Co3Pt (Pmmn) by DFT-r2SCAN → energy above hull 21 meV/atom, cohesive energy 5.06 eV/atom, states at Fermi level 0.51 per eV per atom, unenhanced Sommerfeld coefficient 4.80 mJ/(mol K²), density 12.87 g/cm³, formation energy with spin-orbit coupling -0.092 eV/atom
Ti4NiZn3 (P4/mmm) by DFT-r2SCAN → energy above hull 38 meV/atom, cohesive energy 3.73 eV/atom, states at Fermi level 0.40 per eV per atom, unenhanced Sommerfeld coefficient 7.52 mJ/(mol K²), density 6.20 g/cm³
NiIrZnGa (F-43m) by DFT-r2SCAN → energy above hull 10 meV/atom, cohesive energy 4.39 eV/atom, states at Fermi level 0.45 per eV per atom, unenhanced Sommerfeld coefficient 4.20 mJ/(mol K²), density 12.46 g/cm³, formation energy with spin-orbit coupling -0.351 eV/atom
DyNiZn (P-62m) by PBEsol+DMFT at 600 K with a fixed double counting (remark: 4f levels left out) → magnetic ions' share of the states at the poorer edge of the gap by DMFT, taken as 0 if there is no gap or a wide band sets it 0.00 %, electronic heat capacity coefficient by DMFT 5.64 mJ/(mol K²)
Nb3V3Ir2 (R32) by DFT-r2SCAN → energy above hull 48 meV/atom, cohesive energy 6.42 eV/atom, states at Fermi level 0.53 per eV per atom, unenhanced Sommerfeld coefficient 9.92 mJ/(mol K²), density 11.06 g/cm³, formation energy with spin-orbit coupling -0.487 eV/atom
Ti3Ge (Pm-3n) by DFT-PBEsol → lowest optical phonon at the zone centre (negative if imaginary) 135.5 cm⁻¹, mean linear thermal expansion coefficient at 300 K 9.535 10⁻⁶/K, mean Grüneisen parameter at 300 K 1.482, heat capacity at constant pressure at 300 K 98.48 J/(mol K), entropy at 298.15 K 123.28 J/(mol K)
RbK4Ag3F12 (Im-3) by DFT-r2SCAN → energy above hull 57 meV/atom, cohesive energy 3.30 eV/atom, states at Fermi level 0.75 per eV per atom, unenhanced Sommerfeld coefficient 35.4 mJ/(mol K²), density 3.50 g/cm³
WCrSi2 (P4mm) by DFT-r2SCAN → energy above hull 86 meV/atom, cohesive energy 5.36 eV/atom, states at Fermi level 0.28 per eV per atom, unenhanced Sommerfeld coefficient 2.60 mJ/(mol K²), density 9.47 g/cm³, formation energy with spin-orbit coupling -0.153 eV/atom
(100)-oriented SrMoNiP2 surface (I-4m2), 5.8 Å thin film by PBEsol+DMFT → electronic heat capacity coefficient γ 13.380 mJ/(mol K²)
amorphous Ta0.74Mg0.19Al0.07Ox by r²SCAN+rVV10 (remark: a learned potential made the glass) → vibrational entropy at 300 K 2.33 k_B per atom, zero-point energy 73.2 meV/atom
Ba3CoN3 (P63/m) by DFT-r2SCAN → energy above hull 0.0 meV/atom, cohesive energy 4.22 eV/atom, states at Fermi level 0.15 per eV per atom, unenhanced Sommerfeld coefficient 2.52 mJ/(mol K²), density 5.34 g/cm³
Ti5VGa3 (P63/mcm) by DFT-r2SCAN → energy above hull 20 meV/atom, cohesive energy 4.50 eV/atom, states at Fermi level 0.66 per eV per atom, unenhanced Sommerfeld coefficient 13.95 mJ/(mol K²), density 5.83 g/cm³
Ba2Ca2BiSbO (I4mm) by r²SCAN+rVV10 → isochoric heat capacity (50 K) 74.9 J/(mol K), isochoric heat capacity (100 K) 126.7 J/(mol K), isochoric heat capacity (200 K) 158.9 J/(mol K), isochoric heat capacity (298 K) 166.6 J/(mol K), isochoric heat capacity (600 K) 172.9 J/(mol K), isochoric heat capacity (1000 K) 173.6 J/(mol K)
Ga13Sn3 (Amm2) by DFT-r2SCAN → energy above hull 143 meV/atom, cohesive energy 2.77 eV/atom, states at Fermi level 0.39 per eV per atom, unenhanced Sommerfeld coefficient 14.6 mJ/(mol K²), density 6.47 g/cm³, formation energy with spin-orbit coupling 0.144 eV/atom
C1b MnPtSn by r²SCAN, harmonic → ratio of the lowest phonon gap's upper edge to its lower (1 if there is no gap) by r2SCAN 1, zero-point energy by r2SCAN 25.1 meV per atom, vibrational entropy at 298 K by r2SCAN 114.0 J/(mol K)
WTi2S2Se4 (Cm) by PBEsol+DMFT → electronic heat capacity coefficient γ 7.371 mJ/(mol K²)